Computed values

| formula | space group | case | functional | remark | top optical phonon [cm⁻¹] |
|---|---|---|---|---|---|
| HfNiP | P-6m2, #187 | - | PBEsol | without LO-TO splitting | 450 |
| CsRbPb2STe2 | Cm, #8 | under +3.6% shear between [001] and [010] | PBEsol | without LO-TO splitting | 235 |
| NbNi2Si2 | I4/mmm, #139 | in the unit cell of ZrNi2Si2 | PBEsol | without LO-TO splitting | 514 |
| CsWBr6 | R-3m, #166 | (0001)-plane biaxial strain: +4.5% | LDA | without LO-TO splitting | 238 |
| MgZn2MnS4 | I-42m, #121 | - | r2SCAN | without LO-TO splitting | 360 |
| SrCaSi2P4 | I-4, #82 | - | r2SCAN | without LO-TO splitting | 499 |
| Sr2TeI2 | P-3m1, #164 | (0001)-plane biaxial strain: +1% | LDA | without LO-TO splitting | 152 |
| Ag2HgSnS2Se2 | Fmm2, #42 | - | PET-OMAD-S (machine-learned potential) | without LO-TO splitting | 305 |
| RbKLiP | P63mc, #186 | - | PBEsol | without LO-TO splitting | 292 |
| MnPt5Zn4 | P4/mmm | - | rVV10 | without LO-TO splitting | 237 |
| Mg2OS | Pmmn | - | r2SCAN | without LO-TO splitting | 610 |
| ScIr2Ga | Fm-3m, #225 | (110)-plane biaxial strain: +2% | r2SCAN | without LO-TO splitting | 289 |